Calculated properties

formula	space group	method	remark	result
AgNS3	R3c	PBE	-	conventional cell volume (hexagonal axes, Z = 6) 569.3 Å³
rhombohedral Ag3CuF8	R-3m, No. 166	PET-MAD-S 1.6 (machine-learned potential)	-	unit-cell volume (hexagonal axes, 36 atoms) 455.0 Å³; volume per atom 12.64 Å³
tetragonal AuPN2	I-42d, No. 122	BLYP	-	cell volume (16 atoms) 193.3 Å³
hexagonal ScHf36Si17C18	P-6m2, No. 187	r2SCAN	-	unit cell volume (Z = 1) 1120 Å³; volume per atom 15.56 Å³
tetragonal ZrS	P4/nmm, No. 129	CHGNet 0.3.0 (machine-learned potential)	-	cell volume 74.16 Å³; number of atoms in the cell 4
stannite Ag2CdSnSe4	-	PBEsol	-	unit cell volume (16 atoms) 435.0 Å³
Heusler MnIr2Al	Fm-3m, No. 225	r2SCAN	-	conventional cell volume (Z = 4) 218.7 Å³
tetragonal YHgSn2	P4/mmm, No. 123	r2SCAN	-	unit cell volume 99.36 Å³; number of formula units Z 1
orthorhombic KGe2N3	Cmc21, No. 36	r2SCANh	-	volume of the unit cell 310.3 Å³; number of formula units Z 4
hexagonal Ba2Cu3TaO6	P63/mcm, No. 193	r2SCAN	-	volume of the conventional unit cell (24 atoms) 428.2 Å³
hexagonal RbI	P63/mmc, No. 194	r2SCAN	-	unit-cell volume 203.2 Å³; number of formula units Z 2
AgInGeTe4	I-4	MS-B86bl	-	unit-cell volume (Z = 2) 493.5 Å³; volume per atom 35.25 Å³
tetragonal LaGdV2O6	P4/mmm, No. 123	r2SCAN	not the ground state	unit cell volume 116.1 Å³; number of atoms in the cell 10
rhombohedral B4C	-	SCAN	-	unit cell volume (hexagonal axes) 329.4 Å³; number of formula units Z 9; volume per atom 7.320 Å³
hexagonal Mg2PtAl	P63/mmc, No. 194	r2SCAN+rVV10	-	cell volume V (Z = 2) 140.6 Å³
trigonal SnGeS4	P-3m1, No. 164	rev-vdW-DF2	-	volume of the conventional unit cell 128.3 Å³; number of formula units Z 1